Simulation summary

At the r²SCAN+rVV10 level, the (110) surface of C12H8Cl2CoN4S2 (P-1) (ending in half a plane of H over H, from the bulk band edges) shows a valence band maximum below the vacuum level of 4.75 eV.
According to hybrid DFT (HSE06), B2O3-I(10-10) surface (terminated by B over O (out of BO2) and O, from the bulk band edges) has a valence band maximum below the vacuum level of 9.67 eV.
At the hybrid DFT (HSE06) level, triclinic BaRuO4F(010) surface (#2) (terminated by O over O, from the bulk band edges) shows a valence band maximum below the vacuum level of 8.06 eV.
At the hybrid DFT (HSE06) level, the (110) surface of FeB2 (Pnma) (ending in B over FeB, from the bulk band edges) shows a valence band maximum below the vacuum level of 5.09 eV.
According to r²SCAN+rVV10, the (10-11) surface of InSbF6 (R-3) has a valence band maximum below the vacuum level of 7.03 eV.
According to DFT (r2SCAN), orthorhombic CaTiO3(010) surface (#63) (terminated by Ca2O2 over O, from the bulk band edges) has a valence band maximum below the vacuum level of 4.27 eV.
At the hybrid DFT (HSE06) level, tetragonal ordered CuIn0.5Ga0.5Se2(101) surface (#82) (terminated by Cu over Se, from the bulk band edges) shows a valence band maximum below the vacuum level of 5.60 eV.
According to DFT (r2SCAN), trigonal InSiSe3(0001) surface (#162) has a valence band maximum below the vacuum level of 6.19 eV.